compound  space group  system  functional  bulk modulus [GPa]
monoclinic strontium cobalt phosphide (SrCo₃P₂)  C2/m  -  r²SCAN  91
trigonal Bi₄SiTe₇  P3̄m1  -  r2SCAN+rVV10  32
Mg2HgZn3O6  P3m1  -  SevenNet-l3i5 (machine-learned potential)  111
LaTiSi3  P63/mmc  -  r²SCAN  105
CuSc2Hf2N5  R-3m  -  r²SCAN  209
orthorhombic PbFeO(BO₃)  Pnma  -  LDA  124
monoclinic intermetallic RhCu₂Ag₂  C2/m  -  HSE06  125
tetragonal Sr₂CaAsN  P4/mmm  -  r2SCAN+rVV10  58
tetragonal silver copper gold antimonide (Ag₄Cu₃AuSb₄)  I4̄2m  -  GGA-PBEsol  96
LiCr3N4  P63/mmc  no spin  r²SCAN  254
tetragonal intermetallic ScMgHfAg  P4mm  -  r²SCAN  74
ScAg2Al  Fm-3m  -  r²SCAN  105
monoclinic magnesium manganese sulfide (MgMn₂S₄)  P2/m  -  r²SCAN  44
triclinic titanium tin tungsten oxide (Ti₁₅Sn₄WO₄₀)  P1̄  -  r²SCAN  205
monoclinic C₁₆H₁₂N₂O₅Zn  P2₁  -  r2SCAN+rVV10  14
trigonal BiB₂O₄F  P3₂  -  r²SCAN  97
rhombohedral intermetallic Y₄CuAg₂Zn  R3̄m  -  r²SCAN  71
triclinic CaGe₂O₅  -  -  r²SCAN  135
Cs4PtS  P4/mmm  -  r²SCAN  15
TiRuNiZn  Pmmm  -  PET-OMat-S (machine-learned potential)  182
M-YTaO₄  -  -  r²SCAN  163
cubic iron silicide (Fe₁₅Si)  Pm3̄m  -  r²SCAN  177
C7H7NO3  P-1  -  r2SCAN+rVV10  13
InAl2PSb2  P3m1  -  LDA  59
monoclinic Al₄Se₃S  Cm  -  PET-OMAD-S+D3(BJ) (machine-learned potential)  37
orthorhombic scandium gallium nitride (Sc₅Ga₃N₈)  Cmm2  -  PET-OMat-S (machine-learned potential)  194
hexagonal intermetallic TiAuAl  P6̄m2  -  HSE06  144
orthorhombic SnB₄S₇  Pmn2₁  -  r²SCAN  59
tetragonal lithium calcium gold nitride (LiCa₂AuN₂)  P4₂/mnm  -  r²SCAN  81
tetragonal calcium yttrium platinum silicide (CaYPt₄Si₄)  P4mm  -  r²SCAN  152
tetragonal strontium tungsten nickel arsenide (SrWNiAs₂)  I4̄m2  -  MACE-MPA-0 (machine-learned potential)  74
YCu4  I4/mmm  -  r²SCAN  110